DFT results

We ran DFT (r2SCAN) on tetragonal Sr2Mg3Au4Al (No. 115) and found that its formation energy is -0.6 eV per atom.
When Mg2ZnI6 (C2/m) (on the lattice of Mg2CdI6) is calculated with HSE06+D3, the theoretical energy gap is 3.4 eV.
We ran DFT (r2SCAN) on the (0001) face of hexagonal LaPdIn (No. 189) (Pd2In3 termination above La3Pd) and found that its work function is 4.1 eV.
We ran DFT (r2SCAN) on monoclinic Pd2P2O7 (No. 15) and found that its bulk modulus B0 is 62 GPa.
When holes in Rb2KHoF6 (Fm-3m) is calculated with r2SCAN with spin–orbit coupling (remark: The holes are so heavy that they may hop rather than move in bands, which the calculation assumes), the 600 K Seebeck coefficient when doped to 1e+18 carriers per cubic centimeter is 897 μV/K, the 600 K Seebeck coefficient when doped to 1e+19 carriers per cubic centimeter is 699 μV/K, the 600 K Seebeck coefficient when doped to 1e+20 carriers per cubic centimeter is 501 μV/K and the 600 K Seebeck coefficient when doped to 1e+21 carriers per cubic centimeter is 302 μV/K.
We ran DFT (r2SCAN) on orthorhombic SrLaGa3O7 (No. 35) and found that its electron density-of-states effective mass is 0.40 m0, its NC (300 K) is 6.4e+18 per cm³, its energy separation to the next conduction band is 1.34 eV, its hole mass is 2.5 m0, its hole DOS mass mdh is 3.0 m0 and its effective density of states for holes at T = 300 K is 1.3e+20 per cm³.
When Na3AuS2 (R-3c) is calculated with DFT (r2SCAN), the magnitude of e²qQ/h at the S site is 16.9 MHz and the max. NQR freq. (S) is 8.45 MHz.
We ran r2SCAN+rVV10 on the full-Heusler Co2FeAl(111)/tetragonal Ag2BaGeS4(100) interface and found that its closest atomic contact across the interface is 2.16 Å and its interface dipole barrier is -0.87 eV.